Compound & Space group & System & Method & Remark & Result & observed \\
\hline
BaCaPd₂Ga₂ & P-3m1, no. 164 & - & r²SCAN & - & E_above_hull 55 meV per atom; E_coh per atom 3.68 eV/atom; electronic DOS g(E_F) 0.49 per eV per atom; bare Sommerfeld coefficient 6.90 mJ/(mol K²); ρ 6.17 g/cc & - \\
FeCo2 & Cmmm & - & r²SCAN & - & E_above_hull 44 meV per atom; E_coh per atom 4.81 eV/atom; electronic DOS g(E_F) 0.68 per eV per atom; bare Sommerfeld coefficient 4.80 mJ/(mol K²); ρ 8.54 g/cc & - \\
La₂Ir₄Ge₃P & P-4m2, no. 115 & - & r²SCAN & - & E_above_hull 2 meV per atom; E_coh per atom 6.08 eV/atom; electronic DOS g(E_F) 0.36 per eV per atom; bare Sommerfeld coefficient 8.4 mJ/(mol K²); ρ 11.72 g/cc; formation energy per atom including spin-orbit coupling -0.925 eV/atom & - \\
Sr₂Ag₂Sn₃ & C2/m, no. 12 & - & r²SCAN & - & E_above_hull 122 meV per atom; E_coh per atom 3.12 eV/atom; electronic DOS g(E_F) 0.48 per eV per atom; bare Sommerfeld coefficient 7.91 mJ/(mol K²); ρ 6.47 g/cc; formation energy per atom including spin-orbit coupling -0.392 eV/atom & - \\
amorphous Ta–Ba–O (23.4 at.% Ta, 9.1 at.% Ba and 67.5 at.% O) & - & - & r²SCAN+rVV10 & a learned potential made the glass & lattice vibrational entropy at 300 K 2.75 k_B per atom; zero-point vibrational energy 66.4 meV per atom & - \\
Ba₂Sr₅ & C2/c, no. 15 & - & r²SCAN & - & E_above_hull 0.0 meV per atom; E_coh per atom 1.91 eV/atom; electronic DOS g(E_F) 0.44 per eV per atom; bare Sommerfeld coefficient 7.28 mJ/(mol K²); ρ 2.86 g/cc & - \\
Nb5N4 & I4/m & temperature: 300 & self-consistent phonons (a learned potential corrected by r²SCAN, on DFT's structure as the potential relaxed it when warm) & - & vibrational entropy at 300 K from SCPH with an r2SCAN-corrected machine-learning potential 194.4 J/(mol K); dynamical stabilization temperature (SCPH, r2SCAN-corrected potential) 0.0 K; σ^A (300 K, SCPH, r2SCAN-corrected MLIP, no zero-point motion) 0.19 & - \\
VCoRh2 & P4/mmm & - & r²SCAN & - & E_above_hull 27 meV per atom; E_coh per atom 5.37 eV/atom; electronic DOS g(E_F) 0.61 per eV per atom; bare Sommerfeld coefficient 5.72 mJ/(mol K²); ρ 10.13 g/cc & - \\
YFe₂B₂ & P-1, no. 2 & - & r²SCAN & - & E_above_hull 61 meV per atom; E_coh per atom 5.49 eV/atom; electronic DOS g(E_F) 0.49 per eV per atom; bare Sommerfeld coefficient 5.75 mJ/(mol K²); ρ 5.93 g/cc & - \\
Zr₄CoRu₃ & P4/mmm, no. 123 & - & r²SCAN & - & E_above_hull 7 meV per atom; E_coh per atom 6.41 eV/atom; electronic DOS g(E_F) 0.38 per eV per atom; bare Sommerfeld coefficient 7.20 mJ/(mol K²); ρ 8.80 g/cc & - \\
CrN₂ & P6₃/mmc, no. 194 & - & r²SCAN, harmonic & - & ω_upper/ω_lower of the lowest phonon gap (r2SCAN, 1 if none) 1.3; r2SCAN ZPE 113.5 meV per atom; vib. entropy (298 K, r2SCAN) 24.0 J/(mol K) & - \\
La₈Co₃Ir₂ & C2/m, no. 12 & - & r²SCAN & - & E_above_hull 131 meV per atom; E_coh per atom 4.83 eV/atom; electronic DOS g(E_F) 0.66 per eV per atom; bare Sommerfeld coefficient 20.3 mJ/(mol K²); ρ 7.29 g/cc; formation energy per atom including spin-orbit coupling -0.215 eV/atom & - \\
Sc3Zn2In & P4/mmm & - & r²SCAN & - & E_above_hull 0.0 meV per atom; E_coh per atom 3.36 eV/atom; electronic DOS g(E_F) 0.51 per eV per atom; bare Sommerfeld coefficient 7.26 mJ/(mol K²); ρ 5.34 g/cc & - \\
fluorite-type NiSi₂ & - & - & PET-OMAD-S (machine-learned potential) & - & mean coefficient of linear thermal expansion at T = 300 K 11.46 ×10⁻⁶ K⁻¹; thermodynamic Grüneisen parameter γ_th at 300 K 1.966; heat capacity at 300 K under constant pressure 65.55 J/(mol K); entropy at 298.15 K 64.17 J/(mol K) & linear thermal expansion coefficient 12.06 10⁻⁶/K, standard entropy 65.3 J/(mol K) (298 K) \\
orthorhombic Fe₃B & - & - & PBEsol+DMFT & - & electronic heat capacity coefficient 66.80 mJ/(mol K²) & - \\
Mg(IO₃)₂ & P2₁, no. 4 & - & r²SCAN & - & vibrational entropy S_vib at T = 50 K 18.9 J/(mol K); vibrational entropy S_vib at T = 100 K 59.4 J/(mol K); vibrational entropy S_vib at T = 200 K 136.8 J/(mol K); vibrational entropy S_vib at T = 298 K 198.9 J/(mol K); vibrational entropy S_vib at T = 600 K 332.1 J/(mol K); vibrational entropy S_vib at T = 1000 K 441.0 J/(mol K) & - \\